Computed values

## LaGeH (space group Pnma)
DFT-HSE06 results
computed band gap: 0.00 eV

## CaCePa2O8 (space group I-4m2)
DFT-r2SCAN results
computed band gap: 2.18 eV

## Sr-Pd-Al compound SrPd4Al6 (space group P-6m2)
DFT-r2SCAN results
computed band gap: 0.00 eV

## SnSe1.889Te0.111 (space group P-3m1), randomly substituted solid solution
DFT-HSE06 results
computed band gap: 1.12 eV

## EuAt2 (space group P-3m1)
DFT-HSE06 results
computed band gap: 2.99 eV

## K4GdNp3O12 (potassium gadolinium neptunium oxide) (space group Im-3m)
DFT-HSE06 results
computed band gap: 2.65 eV

## CoSi (space group Pnma)
DFT-r2SCAN results
computed band gap: 0.10 eV

## Sr2Fe3PoO6 (space group Fmm2)
DFT-HSE06 results
computed band gap: 2.28 eV

## Cs2Hg3S4 (cesium mercury sulfide) (space group Ibam)
DFT-HSE06 results
computed band gap: 2.83 eV
experiment: band gap = 2.81 eV (direct)

## AlGaTe3 (space group Cc)
LAK results
computed band gap: 0.95 eV

## Ni2Si0.5Ge0.5O4 (space group Fd-3m), randomly substituted solid solution
DFT-HSE06 results
computed band gap: 4.43 eV

## ScSnTe3 (scandium tin telluride) (space group P-31m)
HSE06+D3(BJ) results
computed band gap: 0.70 eV

## Pd3In4 (space group C2/m)
DFT (LDA) results
computed band gap: 0.00 eV

## Ga2O3 (space group R3m)
GLLB-SC results
computed band gap: 3.99 eV
experiment: Ga2O3 (phase not stated): band gap = 4.8 eV (native surface oxide on Ga)

## Ta3S2 (tantalum sulfide) (space group I4/mmm)
HSE06+D3(BJ) results
computed band gap: 0.00 eV

## ordered Mg0.2Cd0.8S0.8Te0.2 (space group R3m), uniaxial ε_[0001] = +2.4%, ε⊥ = 0
HISS results
computed band gap: 1.04 eV